Calculated properties

| Crystal | Symmetry | experimental value | Functional | Remark | E_f [eV atom⁻¹] |
|---|---|---|---|---|---|
| Ca4AgAu2Bi | R-3m, #166 | - | PBEsol | - | -0.67 |
| In2AlSbAs2 | P3m1, #156 | - | r2SCAN | - | -0.35 |
| Ti2Au3 | P4/nmm, #129 | - | PBEsol | - | -0.48 |
| HfMoPtS6 | P3m1, #156 | - | r²SCAN+D3(BJ) | - | -1.00 |
| Fr4Mg3H10 | Cmce, #64 | - | r2SCAN | - | -0.30 |
| BaLuHO2 | Imma, #74 | - | HSEsol | - | -2.57 |
| PbMgSe2 | R3m, #160 | - | r²SCAN+rVV10 | - | -0.96 |
| TiRhIrAl | F-43m, #216 | - | r2SCAN | - | -1.06 |
| Th3As4 | I-43d | - | r2SCAN | - | -1.55 |
| Ba2NiPdO5 | C2/m, #12 | - | r²SCAN+U | - | -1.85 |
| Cu2ScAlSe4 | I-42m | - | r2SCAN | - | -0.95 |
| Cu2Au | Pnma | - | r2SCAN | - | -0.04 |
| InScPt2Ga2 | P-3m1 | - | SCAN | doubtful: it includes the strain energy of another functional's geometry | -0.88 |
| Ca2CdH6 | I4/mmm, #139 | - | LDA | - | -0.41 |
| Cu3Nb2O8 | P-1, #2 | - | r2SCAN | - | -1.88 |
| CuAgAuAl | F-43m, #216 | - | r2SCAN | - | -0.17 |
| CoF3 | C222 | CoF3 (R-3c): formation enthalpy = -790 kJ/mol (298 K) | r²SCAN+U | - | -2.11 |
| Fe3CoB3 | I-4m2, #119 | - | r2SCAN | - | -0.11 |
| SnGeSc4Te8 | R3m, #160 | - | r2SCAN | - | -0.98 |
| RhIn2 | P4/mmm, #123 | - | PBEsol | - | -0.32 |
| Cs2PuI2Br4 | I4/mmm, #139 | - | r²SCAN+rVV10 | - | -1.74 |
| Zr5Al2C3 | R-3m | - | MS1 | doubtful: it includes the strain energy of another functional's geometry | -0.78 |
| Tl6SI2Cl2 | C2/m, #12 | - | r²SCAN+rVV10 | - | -0.77 |
| Bi12GeO20 | I23, #197 | - | HSEsol | - | -1.25 |